With r2SCAN, we obtain for La2IrPt3As4 [P-4m2] a cell volume V of 195.5 Å³ and a number of atoms in the cell of 10. Calculations on F₆NbV [Fm3̄m] with PBEsol (remark: not the ground state) yield a conventional cell volume of 503.9 Å³ and a number of formula units Z of 4. With HISS, we obtain for CuRuY [Imma] a unit cell volume (Z = 4) of 205.3 Å³. Calculations on Rb6H4IBr [C2/m] with PET-OMat-S (machine-learned potential) yield a cell volume (Z = 2) of 827.8 Å³ and a volume per atom of 34.49 Å³. With PET-OMat-S (machine-learned potential), we obtain for AgIn [P6̄m2] a volume of the unit cell of 42.94 Å³, a number of atoms in the cell of 2 and a volume per atom of 21.47 Å³. With LDA, we obtain for CsRbCdZrO4 [I-4] a unit cell volume of 322.6 Å³ and a number of atoms in the cell of 16. Calculations on O₃SrZn₂ [Immm] with PBE0 yield a unit-cell volume (Z = 2) of 148.2 Å³. With PBEsol, we obtain for CoHf₂Pd [Amm2] a unit-cell volume (8 atoms) of 133.3 Å³. Calculations on rutile MnO₂ with PBEsol yield a volume of the conventional unit cell (Z = 2) of 54.22 Å³. Calculations on MgSe₂Zn [R3m] with RPBE yield a cell volume (hexagonal axes) of 324.4 Å³, a number of atoms in the cell of 12 and a volume per atom of 27.03 Å³. Calculations on Ba₂P₂Zn [Ibam] with r²SCAN+rVV10 yield a cell volume V of 564.6 Å³ and a number of atoms in the cell of 20. With SevenNet-0 (machine-learned potential), we obtain for Mn₂Nb₃Pd [P4/mmm] a unit cell volume (6 atoms) of 92.28 Å³ and a volume per atom of 15.38 Å³.